First-principles data

Ba₂P₂O₇ (C2/m) | DFT (PBE) | cell volume V: 376.0 Å³ | number of formula units Z: 2
CaPd₂Pt₃ (P6/mmm) | r2SCAN meta-GGA | unit cell volume (6 atoms): 108.0 Å³
ZrNAt (Pmmn) | r²SCAN+D3(BJ) | volume of the conventional unit cell (Z = 2): 151.9 Å³ | volume per atom: 25.32 Å³
Sr2SnSe3 (P-3m1) | PET-OMat-S (machine-learned potential) | volume of the conventional unit cell: 182.7 Å³ | number of formula units Z: 1
Ga3Al3TeSe2S3 (P31m) | r²SCAN+rVV10 | unit-cell volume (Z = 1): 291.2 Å³
SnS₂ (R3̄m) | rev-vdW-DF2 | unit cell volume (hexagonal axes, Z = 9): 621.9 Å³
Fe₁₀SiGe (C2/m) | HSE06 hybrid DFT (remark: doubtful) | cell volume V: 296.2 Å³ | number of formula units Z: 2
AgAu3Sn4Sb4 (P-43m) | r2SCAN meta-GGA | volume of the unit cell (12 atoms): 314.6 Å³